{"formula": "ScSbTe₃", "sg": "R3m", "case": "temperature: 300", "xc": "Boltzmann equation in r²SCAN+rVV10", "direction-averaged lattice contribution to the thermal conductivity at 300 K from Boltzmann transport theory at the r2SCAN level [W m⁻¹ K⁻¹]": 2.77, "lattice thermal conductivity along the least conductive direction at 300 K (dispersion-corrected r2SCAN) [W m⁻¹ K⁻¹]": 1.29, "κL,max/κL,min at 300 K (r2SCAN, BTE)": 2.72, "average frequency-normalised phonon broadening at 300 K from r2SCAN including dispersion interactions [%]": 1.7, "proportion of κL due to wave-like phonon tunnelling at 300 K (Boltzmann equation, r2SCAN) [%]": 2.18}
{"formula": "BiCuSe₂", "sg": "Pnma", "case": "temperature: 300", "xc": "Boltzmann equation in r²SCAN+rVV10", "direction-averaged lattice contribution to the thermal conductivity at 300 K from Boltzmann transport theory at the r2SCAN level [W m⁻¹ K⁻¹]": 1.53, "minimum principal component of κph(300 K) from the BTE at the r²SCAN level [W m⁻¹ K⁻¹]": 0.80, "κL,max/κL,min at 300 K (r2SCAN, BTE)": 2.81, "r2SCAN Boltzmann-equation mean phonon linewidth relative to frequency at 300 K [%]": 4.63, "proportion of κL due to wave-like phonon tunnelling at 300 K (Boltzmann equation, r2SCAN) [%]": 6.34}
{"formula": "Al2SeO6", "sg": "P42/mnm", "case": "temperature: 300, grain: 20", "xc": "Boltzmann equation in r²SCAN", "direction-averaged lattice contribution to the thermal conductivity at 300 K from Boltzmann transport theory at the r2SCAN level [W m⁻¹ K⁻¹]": 37.83, "minimum principal component of κph(300 K) from the BTE at the r²SCAN level [W m⁻¹ K⁻¹]": 35.69, "κL,max/κL,min at 300 K (r2SCAN, BTE)": 1.18, "r2SCAN Boltzmann-equation mean phonon linewidth relative to frequency at 300 K [%]": 0.62, "proportion of κL due to wave-like phonon tunnelling at 300 K (Boltzmann equation, r2SCAN) [%]": 1.45, "average lattice thermal conductivity at 300 K for a grain size of 20 nm (r2SCAN) [W m⁻¹ K⁻¹]": 11.3}
{"formula": "LaNiBi", "sg": "F-43m", "case": "temperature: 300", "xc": "Boltzmann equation in r²SCAN", "direction-averaged lattice contribution to the thermal conductivity at 300 K from Boltzmann transport theory at the r2SCAN level [W m⁻¹ K⁻¹]": 3.40, "minimum principal component of κph(300 K) from the BTE at the r²SCAN level [W m⁻¹ K⁻¹]": 3.40, "κL,max/κL,min at 300 K (r2SCAN, BTE)": 1.00, "r2SCAN Boltzmann-equation mean phonon linewidth relative to frequency at 300 K [%]": 2.00, "proportion of κL due to wave-like phonon tunnelling at 300 K (Boltzmann equation, r2SCAN) [%]": 3.02}
{"formula": "TcIrSi₃", "sg": "Pbcn", "case": "temperature: 300", "xc": "Boltzmann equation in r²SCAN", "direction-averaged lattice contribution to the thermal conductivity at 300 K from Boltzmann transport theory at the r2SCAN level [W m⁻¹ K⁻¹]": 3.96, "minimum principal component of κph(300 K) from the BTE at the r²SCAN level [W m⁻¹ K⁻¹]": 3.15, "κL,max/κL,min at 300 K (r2SCAN, BTE)": 1.48, "r2SCAN Boltzmann-equation mean phonon linewidth relative to frequency at 300 K [%]": 1.70, "proportion of κL due to wave-like phonon tunnelling at 300 K (Boltzmann equation, r2SCAN) [%]": 11.00}
{"formula": "SrZnB₂O₅", "sg": "C2", "xc": "Boltzmann equation in r²SCAN", "direction-averaged lattice contribution to the thermal conductivity at 300 K from Boltzmann transport theory at the r2SCAN level [W m⁻¹ K⁻¹]": 2.99, "minimum principal component of κph(300 K) from the BTE at the r²SCAN level [W m⁻¹ K⁻¹]": 2.11, "κL,max/κL,min at 300 K (r2SCAN, BTE)": 1.97, "r2SCAN Boltzmann-equation mean phonon linewidth relative to frequency at 300 K [%]": 3.64, "proportion of κL due to wave-like phonon tunnelling at 300 K (Boltzmann equation, r2SCAN) [%]": 8.48}
{"formula": "Ru₂HfSi", "sg": "Fm-3m", "case": "temperature: 300", "xc": "Boltzmann equation in r²SCAN", "direction-averaged lattice contribution to the thermal conductivity at 300 K from Boltzmann transport theory at the r2SCAN level [W m⁻¹ K⁻¹]": 15.62, "minimum principal component of κph(300 K) from the BTE at the r²SCAN level [W m⁻¹ K⁻¹]": 15.62, "κL,max/κL,min at 300 K (r2SCAN, BTE)": 1.00, "r2SCAN Boltzmann-equation mean phonon linewidth relative to frequency at 300 K [%]": 0.60, "proportion of κL due to wave-like phonon tunnelling at 300 K (Boltzmann equation, r2SCAN) [%]": 1.00}
{"formula": "ZnAlON", "sg": "R3m", "case": "temperature: 300, grain: 20", "xc": "Boltzmann equation in r²SCAN", "direction-averaged lattice contribution to the thermal conductivity at 300 K from Boltzmann transport theory at the r2SCAN level [W m⁻¹ K⁻¹]": 49.04, "minimum principal component of κph(300 K) from the BTE at the r²SCAN level [W m⁻¹ K⁻¹]": 42.37, "κL,max/κL,min at 300 K (r2SCAN, BTE)": 1.24, "r2SCAN Boltzmann-equation mean phonon linewidth relative to frequency at 300 K [%]": 0.59, "proportion of κL due to wave-like phonon tunnelling at 300 K (Boltzmann equation, r2SCAN) [%]": 0.45, "average lattice thermal conductivity at 300 K for a grain size of 20 nm (r2SCAN) [W m⁻¹ K⁻¹]": 12.9}